| formula | symmetry | method | result |
|---|---|---|---|
| cubic dizirconium carbide | - | r²SCAN | C11 189 GPa; C12 106 GPa; C44 105 GPa |
| Sr₅InGa₂ | I4/mcm, no. 140 | r²SCAN | C11 36.3 GPa; C12 23.9 GPa; C13 17.4 GPa; C33 40.1 GPa; C44 18.9 GPa; C66 22.5 GPa |